DFT results

According to r2SCAN meta-GGA, Al3Ni3CoSi (R3, rhombohedral) has a magnetic moment of 0.00 μB/formula unit.
At the HSE06 hybrid DFT level, Pt5Cr (P4/mmm, tetragonal) (remark: another spin order may be lower) shows a net magnetic moment of 1.83 μB/formula unit.
At the r²SCAN+rVV10 level, TaSbO5 (Cc, monoclinic) shows a total magnetic moment per formula unit of 0.00 μB.
According to r²SCAN+rVV10, Ba3PN (Pnma, orthorhombic) has a total magnetic moment of 0.00 μB per formula unit.